Calculated properties

Au5CdAl2 [Immm]; DFT-r2SCAN; Cd-site V_zz: -7.58 ×10²¹ V/m²; EFG asymmetry parameter η at the Cd site: 0.74; Al-site V_zz: -2.19 ×10²¹ V/m²; EFG asymmetry parameter η at the Al site: 0.05; abs(C_Q) for Al: 7.75 MHz; max. NQR freq. (Al): 2.32 MHz
SnPdTb [Pnma]; DFT-r2SCAN; Pd-site V_zz: 4.67 ×10²¹ V/m²; EFG asymmetry parameter η at the Pd site: 0.33; abs(C_Q) for Pd: 74.4 MHz; max. NQR freq. (Pd): 21.9 MHz; Sn-site V_zz: 11.5 ×10²¹ V/m²; EFG asymmetry parameter η at the Sn site: 0.01
Rh2NiB2 [C2/c]; DFT-r2SCAN; B-site V_zz: 0.58 ×10²¹ V/m²; EFG asymmetry parameter η at the B site: 0.57; abs(C_Q) for B: 0.565 MHz; max. NQR freq. (B): 0.297 MHz
Au2ZnF12 [C2/c]; DFT-r2SCAN; Zn-site V_zz: -1.81 ×10²¹ V/m²; EFG asymmetry parameter η at the Zn site: 0.12; abs(C_Q) for Zn: 5.35 MHz; max. NQR freq. (Zn): 1.60 MHz